Simulation summary

Calculations on P6222 NbGe2(10-10) on P21/c La2SiO5(100) with r2SCAN+rVV10 with HSE06 band edges (remark: this method failed a lab check: a barrier's change between two metals on one substrate) yield an Ec − EF at the interface of 2.18 eV and an EF − Ev at the interface of 4.06 eV. Calculations on Hf(0001) deposited on K-terminated cubic perovskite-structured KMgF3(001) with r2SCAN+rVV10 with HSE06 band edges yield an Ec − EF at the interface of 2.57 eV. With r2SCAN with HSE06 band edges, we obtain for the PtAl2–AlGaN2(0001) interface (remark: this method failed its lab check) an Ec − EF at the interface of 1.55 eV and an EF − Ev at the interface of 2.64 eV. With r2SCAN+rVV10 with HSE06 band edges, we obtain for a film of cubic Ni3Ge(111) on orthorhombic Ca2Ge(100) (remark: this method failed a lab check: a barrier's change between two metals on one substrate) an Ec − EF at the interface of 0.49 eV and an EF − Ev at the interface of 0.21 eV. With HSE06 hybrid DFT, we obtain for Zr_Co at the B-type CoSi2(111)/Si(111) interface (at a coverage of 1.95 × 10¹⁴ atoms cm⁻²) (remark: another sort of site lies lower; a lone dopant may differ; an idealized interface; the same calculation in r2SCAN failed its lab check) an n-type Schottky barrier height of 0.71 eV and a p-type Schottky barrier height of 0.45 eV. With r2SCAN+rVV10 with HSE06 band edges, we obtain for a film of tetragonal TiAl(101) on orthorhombic CaNb2O4(010) (remark: this method failed a lab check: a barrier's change between two metals on one substrate) an Ec − EF at the interface of 2.05 eV and an EF − Ev at the interface of 0.0437 eV. With r2SCAN with HSE06 band edges, we obtain for the Er3Si5–CdSe(000-1) interface (remark: this method failed a lab check: a barrier's change between two contacts on one III–V crystal; this method failed a lab check: a barrier's change between two nitrides or other such compounds on Si or Ge; 4f levels left out) an Ec − EF at the interface of -0.860 eV and an EF − Ev at the interface of 2.27 eV. With r2SCAN+rVV10 with HSE06 band edges, we obtain for Ti(0001) deposited on rhombohedral oxyfluoride-structured YOF(0001) an Ec − EF at the interface of 1.89 eV.